Computed values

| Crystal | Space group | Theory | V/N [Å³ per atom] |
|---|---|---|---|
| GdNiPd3In | R3m | DFT (PBEsol) | 17 |